First-principles data

1. tetragonal Li2Mg3As2Se in P4/mmm: DFT (PBE) conventional cell volume (8 atoms) 151.7 Å³
2. MgAl2Se4 in Ama2: DFT (PBEsol) conventional cell volume 700.1 Å³, number of formula units Z 4
3. tetragonal cadmium chromate (CdCrO4) in I41/amd: RPBE conventional cell volume 341.9 Å³, number of formula units Z 4
4. orthorhombic PdSeS in P212121: r2SCAN+rVV10 conventional cell volume 246.7 Å³, number of formula units Z 4